DFT results

CaH6Pt (F-43m); r2SCAN, harmonic; r2SCAN ratio of the top to the bottom of the first phonon gap (1 if gapless): 1.64; E_ZPE (r2SCAN): 169.2 meV per atom; r2SCAN vibrational entropy at 298 K: 106.4 J/(mol K)
KNa3O5W (C2/m); r2SCAN, harmonic; r2SCAN ratio of the top to the bottom of the first phonon gap (1 if gapless): 1.09; E_ZPE (r2SCAN): 58.2 meV per atom; r2SCAN vibrational entropy at 298 K: 234 J/(mol K)
BaCu2Te2 (Pnma); r2SCAN, harmonic; r2SCAN ratio of the top to the bottom of the first phonon gap (1 if gapless): 1; E_ZPE (r2SCAN): 18.3 meV per atom; r2SCAN vibrational entropy at 298 K: 230.5 J/(mol K)
Rb3SbSe4 (Pnma); r2SCAN+rVV10, harmonic; r2SCAN ratio of the top to the bottom of the first phonon gap (1 if gapless): 1.67; E_ZPE (r2SCAN): 18.9 meV per atom; r2SCAN vibrational entropy at 298 K: 386.4 J/(mol K)
LaMn4Si2 (Cmmm); r2SCAN, harmonic; r2SCAN ratio of the top to the bottom of the first phonon gap (1 if gapless): 1.23; E_ZPE (r2SCAN): 34.7 meV per atom; r2SCAN vibrational entropy at 298 K: 213.5 J/(mol K)
HT-clinoenstatite MgO3Si; r2SCAN, harmonic; r2SCAN ratio of the top to the bottom of the first phonon gap (1 if gapless): 1.02; E_ZPE (r2SCAN): 92.5 meV per atom; r2SCAN vibrational entropy at 298 K: 67.0 J/(mol K) [measured: MgO3Si (phase not stated): standard entropy = 16.2 cal/(mol K) (298 K)]
B2Ge2O7 (Cm); r2SCAN, harmonic; r2SCAN ratio of the top to the bottom of the first phonon gap (1 if gapless): 1.08; E_ZPE (r2SCAN): 102.6 meV per atom; r2SCAN vibrational entropy at 298 K: 191 J/(mol K)
BiSc3Te2 (Cmcm); r2SCAN+rVV10, harmonic; r2SCAN ratio of the top to the bottom of the first phonon gap (1 if gapless): 1.27; E_ZPE (r2SCAN): 26.4 meV per atom; r2SCAN vibrational entropy at 298 K: 223.8 J/(mol K)
Cu2NiO3 (I4/mmm); r2SCAN, harmonic; r2SCAN ratio of the top to the bottom of the first phonon gap (1 if gapless): 1; E_ZPE (r2SCAN): 51.4 meV per atom; r2SCAN vibrational entropy at 298 K: 139.2 J/(mol K); CV per unit volume at 298 K (r²SCAN, harmonic): 3.685 MJ/(m³·K)
alpha-AlH4Li; r2SCAN, harmonic; r2SCAN ratio of the top to the bottom of the first phonon gap (1 if gapless): 1.13; E_ZPE (r2SCAN): 144.1 meV per atom; r2SCAN vibrational entropy at 298 K: 75.0 J/(mol K) [measured: standard entropy = 78.7 J/(mol K) (298 K)]
NbPSc (Pnma); r2SCAN, harmonic; r2SCAN ratio of the top to the bottom of the first phonon gap (1 if gapless): 1.05; E_ZPE (r2SCAN): 44.8 meV per atom; r2SCAN vibrational entropy at 298 K: 72.0 J/(mol K)
Ca2H6Ru (Fm-3m); r2SCAN, harmonic; r2SCAN ratio of the top to the bottom of the first phonon gap (1 if gapless): 1.62; E_ZPE (r2SCAN): 144.8 meV per atom; r2SCAN vibrational entropy at 298 K: 108.0 J/(mol K)
Ca8O32Sr23Y (P4/mmm); r2SCAN, harmonic; r2SCAN ratio of the top to the bottom of the first phonon gap (1 if gapless): 1; E_ZPE (r2SCAN): 43.4 meV per atom; r2SCAN vibrational entropy at 298 K: 1677 J/(mol K)
Ga7AlBi8 (F-43m); r2SCAN+rVV10, harmonic; r2SCAN ratio of the top to the bottom of the first phonon gap (1 if gapless): 1.47; E_ZPE (r2SCAN): 23.3 meV per atom; r2SCAN vibrational entropy at 298 K: 699 J/(mol K)
CsGa4Sb2Sc2Si10Zr14 (Cmmm); r2SCAN, harmonic; r2SCAN ratio of the top to the bottom of the first phonon gap (1 if gapless): 1; E_ZPE (r2SCAN): 39.2 meV per atom; r2SCAN vibrational entropy at 298 K: 937 J/(mol K)
Mg7Ag2 (P-3m1); r2SCAN, harmonic; r2SCAN ratio of the top to the bottom of the first phonon gap (1 if gapless): 1; E_ZPE (r2SCAN): 31.2 meV per atom; r2SCAN vibrational entropy at 298 K: 315.0 J/(mol K)